Computed values

AgNi2InSb (P3m1, #156) | PBEsol+DMFT | computed bandgap energy 0.0 eV
Ho5S4 (R-3m, #166) | r²SCAN | cell volume per atom 22 Å^3/atom
MnFe3Al2 (Cmmm, #65), at a pressure of 8 GPa | GGA-PBEsol | electronic density of states near the Fermi level (within about 0.2 eV) 0.981 states/eV per atom | spin polarization around the Fermi energy 43.55 % | maximum local spin moment 1.491 Bohr magnetons
Be2SnSiP4(001) slab (I-4, #82), terminated by a half layer of BeSn over 2 P | r²SCAN | surface energy averaged over both terminations 1.20 J/m² | lowest empty surface level below the bottom of the conduction band 0.49 eV | half the trace of the mean surface stress tensor (tensile positive) 1.9 N/m